DFT results

Crystal & Symmetry & Case & Theory & Remark & Result \\
\hline
amorphous arsenic-tellurium-sulfur (33 at.% As, 57 at.% Te and 10 at.% S) & - & - & r2SCAN+rVV10 & a learned potential made the glass & density 5.160 g/cm^3; E-modulus 18.741 GPa; mean coordination number 2.427; average nearest-neighbor bond length 2.629 Å; formation energy relative to the pure elements 0.088 eV/atom \\
tetragonal ordered YTa$_{0.5}$Nb$_{0.5}$O$_4$ & I-4, No. 82 & (1,1) superlattice & DFT-r2SCAN & - & calculated bandgap 4.38 eV \\
rhombohedral RbHoSe$_2$(10-14)/cuprite Cu$_2$O(110) & - & - & r2SCAN+rVV10 & - & work of separation (WoS) 1.08 J/m²; minimum interfacial distance 2.23 Å; interfacial dipole shift -1.50 eV \\
tetragonal Zn$_3$Au$_2$Pt & P4/mmm, No. 123 & - & DFT-r2SCAN & - & unscreened plasma frequency 7.51 eV; rms electron group velocity at E$_F$ 10.4 ×10⁵ m/s; ρλ 10.3 ×10⁻¹⁶ Ω m²; lowest plasma frequency ω$_p$ 7.03 eV; maximum plasma frequency 8.39 eV; product of resistivity and electron mean free path along the most favourable axis 9.39 ×10⁻¹⁶ Ω m² \\
Cu2HgSnS4 & I-42m & Hg on Cu's site & DFT-HSE06 & further charges may be stable & donor level (+/0) above E$_v$ 0.69 eV; donor level (+/0) below E$_c$ 0.00 eV \\
orthorhombic NiSi & Pmmn, No. 59 & +2.25% shear deformation between [001] and [010] & DFT-r2SCAN & - & softest optical mode frequency at q = 0 (negative if unstable) 186.8 1/cm \\
monoclinic PtSnVSe$_6$ & Cm, No. 8 & - & rVV10 & - & softest optical mode frequency at q = 0 (negative if unstable) 52.72 1/cm \\
BaSr2Ni & Pnna & - & DFT-r2SCAN & - & volume 44.2 Å3/atom \\